Simulation summary

Task: estimate the r2SCAN result for Rb3Eu(PO4)2 (space group P-3m1).
Answer: calculated band gap 0.5 eV